First-principles data

Formula & Space group & Theory & Result \\
\hline
N$_{2}$U & No. 225 & r2SCAN+rVV10 & unit-cell volume (12 atoms) 144.8 Å³; volume per atom 12.07 Å³ \\
N$_{2}$SiZn & No. 160 & PET-OMAD-S (machine-learned potential) & conventional cell volume (hexagonal axes, Z = 3) 125.6 Å³ \\
ScGa2Al & P4/mmm & DFT (r2SCAN) & unit cell volume (4 atoms) 67.12 Å³ \\
Be$_{2}$Te$_{3}$Zn & No. 9 & hybrid DFT (HSE06) & unit cell volume (Z = 4) 585.1 Å³; volume per atom 24.38 Å³ \\
Fe$_{2}$NiPt & No. 166 & hybrid DFT (HSE06) & unit cell volume (hexagonal axes, 12 atoms) 159.9 Å³ \\
Na3AuTe2 & I4132 & DFT-PBEsol & unit-cell volume (48 atoms) 1432 Å³ \\
Cs2W2O7 & P21212 & r2SCAN+U+rVV10 & volume of the conventional unit cell (22 atoms) 363.7 Å³ \\
NiPd$_{2}$Sc$_{3}$ & No. 123 & DFT (LDA) & unit cell volume (Z = 1) 97.02 Å³; volume per atom 16.17 Å³ \\